Simulation summary

At the r²SCAN level, Ca2CuSe3 (P6_3/mcm) shows a unit cell volume (12 atoms) of 278.5 Å³.
According to r²SCAN, TaMoRuIr5 (Pmm2) has a unit cell volume (Z = 1) of 117.0 Å³.
At the r²SCAN level, C14 NbMn2 shows a unit cell volume (Z = 4) of 176.2 Å³.
According to vdW-DF, Mg2NH (R-3m) has a unit cell volume (hexagonal axes) of 164.3 Å³ and a number of atoms in the cell of 12.
According to LDA, Zn3InGaO6 (R3m) has a unit cell volume (hexagonal axes, 33 atoms) of 378.0 Å³.
According to GGA-PBEsol, ordered Zn0.5Hg0.5Se0.5Te0.5 (R3m) has a unit cell volume (hexagonal axes, 24 atoms) of 681.9 Å³.
At the HSE level, Zr6SeS3 (Amm2) shows a unit cell volume (20 atoms) of 399.4 Å³ and a volume per atom of 19.97 Å³.
According to GGA-PBEsol, Ba3SrTe4 (Pm-3m) has a unit cell volume of 324.4 Å³, a number of formula units Z of 1 and a volume per atom of 40.55 Å³.
At the PET-MAD-S 1.6 (machine-learned potential) level, 3R-silver indium oxide shows a unit cell volume (hexagonal axes) of 176.9 Å³ and a number of atoms in the cell of 12.
According to SevenNet-l3i5 (machine-learned potential), RuTiAl (I4mm) has a unit cell volume (6 atoms) of 88.61 Å³.
At the r²SCAN level, Sc4AgAu2Ga (R-3m) shows a unit cell volume (hexagonal axes, Z = 3) of 464.9 Å³ and a volume per atom of 19.37 Å³.
According to PET-OMAD-S (machine-learned potential), WSi4C5 (R3m) has a unit cell volume (hexagonal axes, Z = 3) of 324.3 Å³.